First-principles data

Compound  Space group  Functional  Result
C10H12CuN8O  P-1  r²SCAN+rVV10  absolute value of eQV_zz/h at the oxygen nucleus 8.78 MHz; frequency of the uppermost O NQR line 2.45 MHz
VCrNi14  P4/mmm  r²SCAN  absolute value of eQV_zz/h at the chromium nucleus 3.91 MHz; frequency of the uppermost Cr NQR line 1.95 MHz
Na3Li3HgBr8  R-3m  r²SCAN+rVV10  absolute value of eQV_zz/h at the lithium nucleus 0.0082 MHz; frequency of the uppermost Li NQR line 0.0041 MHz
Cu2MnSb  P4/mmm  r²SCAN  absolute value of eQV_zz/h at the manganese nucleus 19.4 MHz; frequency of the uppermost Mn NQR line 5.82 MHz; electric field gradient (EFG) Vzz at antimony nuclei 9.77 ×10²¹ V/m²; asymmetry parameter η of the Sb EFG tensor 0.00; absolute value of eQV_zz/h at the antimony nucleus 128 MHz; frequency of the uppermost Sb NQR line 38.5 MHz
Ba2Au3Zn4Al  P-4m2  r²SCAN  absolute value of eQV_zz/h at the aluminum nucleus 6.83 MHz; frequency of the uppermost Al NQR line 2.05 MHz
HfVAl  Cmcm  r²SCAN  absolute value of eQV_zz/h at the vanadium nucleus 2.31 MHz; frequency of the uppermost V NQR line 0.469 MHz; electric field gradient (EFG) Vzz at aluminum nuclei -1.84 ×10²¹ V/m²; asymmetry parameter η of the Al EFG tensor 0.80; absolute value of eQV_zz/h at the aluminum nucleus 6.51 MHz; frequency of the uppermost Al NQR line 1.78 MHz
LaNiIrGa2  P4/nmm  r²SCAN  absolute value of eQV_zz/h at the nickel nucleus 8.40 MHz; frequency of the uppermost Ni NQR line 4.20 MHz
Ba8InAl2  Immm  r²SCAN  absolute value of eQV_zz/h at the aluminum nucleus 3.28 MHz; frequency of the uppermost Al NQR line 0.906 MHz
NpBrClF  R3m  r²SCAN+rVV10  absolute value of eQV_zz/h at the chlorine nucleus 0.055 MHz; frequency of the uppermost Cl NQR line 0.028 MHz; electric field gradient (EFG) Vzz at fluorine nuclei -5.47 ×10²¹ V/m²; asymmetry parameter η of the F EFG tensor 0.00
BaNi2As2  C2/c  r²SCAN  absolute value of eQV_zz/h at the nickel nucleus 10.8 MHz; frequency of the uppermost Ni NQR line 6.18 MHz; electric field gradient (EFG) Vzz at arsenic nuclei 6.60 ×10²¹ V/m²; asymmetry parameter η of the As EFG tensor 0.67; absolute value of eQV_zz/h at the arsenic nucleus 49.6 MHz; frequency of the uppermost As NQR line 26.6 MHz
Y2RuGeSi  C2/m  r²SCAN  absolute value of eQV_zz/h at the germanium nucleus 38.6 MHz; frequency of the uppermost Ge NQR line 5.94 MHz; electric field gradient (EFG) Vzz at silicon nuclei 2.52 ×10²¹ V/m²; asymmetry parameter η of the Si EFG tensor 0.19
Zr2AuZn2  P4/mbm  r²SCAN  absolute value of eQV_zz/h at the zinc nucleus 5.97 MHz; frequency of the uppermost Zn NQR line 1.69 MHz
Ba2Au4GaSn3  P-4m2  r²SCAN  absolute value of eQV_zz/h at the gallium nucleus 13.8 MHz; frequency of the uppermost Ga NQR line 6.90 MHz
BaCaPd10  Pmmm  r²SCAN  absolute value of eQV_zz/h at the calcium nucleus 2.66 MHz; frequency of the uppermost Ca NQR line 0.570 MHz
LuAuAl  P-62m  r²SCAN  absolute value of eQV_zz/h at the aluminum nucleus 2.63 MHz; frequency of the uppermost Al NQR line 0.784 MHz
BiNiTaO6  P4_2nm  r²SCAN+U  absolute value of eQV_zz/h at the nickel nucleus 6.21 MHz; frequency of the uppermost Ni NQR line 3.23 MHz; electric field gradient (EFG) Vzz at tantalum nuclei -11.7 ×10²¹ V/m²; asymmetry parameter η of the Ta EFG tensor 0.63; absolute value of eQV_zz/h at the tantalum nucleus 895 MHz; frequency of the uppermost Ta NQR line 184 MHz